First-principles data

We ran r2SCAN+rVV10 on BiInBr6 in C2 and found that its average net Bader charge per Bi atom is 1.52 e, its average net Bader charge per In atom is 1.52 e and its average net Bader charge per Br atom is -0.51 e.
We ran DFT (r2SCAN) on the Mg-Ru-Sn compound MgRu₂Sn₂ in #127 and found that its average net Bader charge per Mg atom is 1.55 e, its average net Bader charge per Ru atom is -1.03 e and its average net Bader charge per Sn atom is 0.26 e.